Simulation summary

Crystal, Symmetry, System, Theory, Remark, Result, experiment
CsRb2NaF4, Imm2, -, PBE0, -, computed smallest direct gap 7.655 eV, -
Tl₄ZrTe₄, "C2/m, #12", -, MACE-MPA-0 (machine-learned potential), doubtful: it relaxed to a cell whose proportions differ from the given one's by over 8%, shear modulus (Hill average) 6.57 GPa; Young's modulus (Hill average) 16.77 GPa; Poisson's ratio (Hill average) 0.277; longitudinal speed of sound in a polycrystal 1.719 km/s; transverse speed of sound in a polycrystal 0.955 km/s; elastic Debye temperature 95.60 K, -
Li₆Sn₄S₅, "C2/m, #12", -, r2SCAN+rVV10, -, net moment 0.00 μB/atom, -
CuAlSeS, Cc, at 600 K, DFT-r2SCAN, -, frequency below which heat is carried in 100 nm grains (50%) 43 cm-1; frequency below which heat is carried in 100 nm grains (90%) 116 cm-1, -
AlAs0.5Sb0.5/Al0.875Ga0.125As0.6875Sb0.3125 on InP(001), -, -, HSE06 with spin–orbit coupling, -, electron barrier from the first layer into the second -0.068 eV; hole barrier from the first layer into the second 0.023 eV; computed first layer's gap 1.566 eV; computed second layer's gap 1.521 eV, -
In₄As₂NP, "Cm, #8", +1% uniaxial strain along [001], DFT-PBEsol, without LO-TO splitting, top optical phonon 448 cm-1, -
CuMg₁₄CoO₁₆, "Pmmm, #47", -, r2SCAN+U, -, shear modulus 122 GPa; Young's modulus 295 GPa; Poisson ratio 0.21; density 4.00 g/cm³; hydrostatic bulk modulus 169 GPa; universal anisotropy index 0.23, -
BiSe₂, "C2/m, #12", -, r2SCAN+rVV10, -, mean Bader basin volume (Bi) 24.9 Å³; mean Bader basin volume (Se) 29.3 Å³, -
MgGaAlSe₄, "I4̄, #82", hole transport, HSE06 with spin–orbit coupling, -, Seebeck coefficient at 600 K (doping 1e+18 per cm³) 681 μV/K; Seebeck coefficient at 600 K (doping 1e+19 per cm³) 483 μV/K; Seebeck coefficient at 600 K (doping 1e+20 per cm³) 291 μV/K; Seebeck coefficient at 600 K (doping 1e+21 per cm³) 127 μV/K, -
SrNi3Ti4O12, Im-3, -, r2SCAN+U, -, energy of formation -2.66 eV/atom, -
HgSn₂Br₆, "C2/m, #12", -, r2SCAN+rVV10, -, mean Bader basin volume (Hg) 21.5 Å³; mean Bader basin volume (Sn) 23.9 Å³; mean Bader basin volume (Br) 34.2 Å³, -
BaSr3Ca4, Pmn21, -, DFT-r2SCAN, "metallic, and in good metals electrons carry most of the heat", bulk over shear modulus 2.27; longitudinal sound speed 3.05 km/s; transverse sound speed 1.61 km/s; mean sound speed 1.80 km/s; Debye temperature 144 K; minimum lattice thermal conductivity 0.25 W/(m K), -
CuO, "P4₂/mmc, #131", -, DFT-r2SCAN, -, lattice constant a 2.899 Å; lattice constant c 5.135 Å; density 6.120 g/cm³; mean distance to the nearest neighbour 1.936 Å; shortest distance from Cu to its first shell of neighbours 1.936 Å; longest distance from Cu to its first shell of neighbours 1.936 Å, "CuO (tenorite, C2/c): density = 6.509 g/cm³ (X-ray)"
ZrPtNiZn, "I4̄m2, #119", -, PET-OMat-S (machine-learned potential), -, elastic constant C11 155.1 GPa; elastic constant C12 155.6 GPa; elastic constant C44 21.89 GPa, -
LiCa₇Ge₃H₃, "Pnma, #62", "Ge-site N, site 4c at 0.39 0.25 0.42, in the growth that favours it most", r2SCAN with HSE06 band edges, -, formation energy with Fermi level at valence band top (charge +1) 0.48 eV; formation energy with Fermi level at valence band top (charge 0) 1.52 eV; formation energy with Fermi level at valence band top (charge -1) 2.98 eV, -
Mg₂Ru₃O₈, "C2/m, #12", -, DFT-PBEsol, doubtful, volume 10.7 Å³/atom, -
Nb4NiBi2, I4/mcm, -, DFT-r2SCAN, -, quadrupole coupling size (Ni) 18.0 MHz; highest NQR line (Ni) 9.01 MHz; field gradient Vzz (Bi) 9.28 ×10²¹ V/m²; field gradient's asymmetry (Bi) 0.06; quadrupole coupling size (Bi) 94.7 MHz; highest NQR line (Bi) 15.8 MHz, -
BaSn₇S₈, "Cm, #8", "temperature: 600, bands: hse06, carriers: holes, doping: 19", strained cells' stresses (r2SCAN+rVV10), -, "longitudinal modulus, as AMSET was given it 57 GPa", -
HgO, P63mc, -, MACE-MPA-0 (machine-learned potential), doubtful: it relaxed to a cell whose proportions differ from the given one's by over 8%, energy of formation -0.32 eV/atom, "HgO (montroydite (red, orthorhombic), Pnma): formation enthalpy = -90.83 kJ/mol (298.15 K)"
BaLaMg2Ru, P4/mmm, -, DFT-r2SCAN, -, mean Bader basin volume (Ba) 34.2 Å³; mean Bader basin volume (La) 29.0 Å³; mean Bader basin volume (Mg) 16.5 Å³; mean Bader basin volume (Ru) 54.4 Å³, -
GaCr₃TiSe₈, "R3m, #160", at 300 K, DFT-r2SCAN, -, lattice thermal conductivity 8.2 W/(m K); isotopically pure lattice thermal conductivity 8.4 W/(m K); lattice thermal conductivity in 100 nm grains 3.7 W/(m K); lattice thermal diffusivity 4.7 mm²/s; isochoric heat capacity 1.77 MJ/(m³ K); heat capacity weighted anharmonic linewidth percent of frequency 0.66, -
Y₂Pt₄Al₃Si, "P4̄m2, #115", -, DFT-r2SCAN, -, plasma frequency 3.87 eV; rms Fermi velocity 5.71 ×10⁵ m/s; resistivity times mean free path 19.0 ×10⁻¹⁶ Ω m²; lowest plasma frequency 2.35 eV; highest plasma frequency 4.44 eV; resistivity times mean free path along best axis 14.3 ×10⁻¹⁶ Ω m², -
ordered Sb₂Se₁.₅S₁.₅, "Pmc2₁, #26", "Sb-site Te, site 2b at 0.5 0.21 0.62, in the growth that favours it most", r2SCAN+rVV10 with HSE06 band edges, -, formation energy with Fermi level in mid gap 0.24 eV, -
(001)-oriented Ag₃TaTe₂Se₂ surface, "Cmm2, #35", "terminated by a half-occupied layer of Ag, with 2 Se beneath, from the bulk band edges", r2SCAN+rVV10, -, surface ionization energy 4.27 eV, -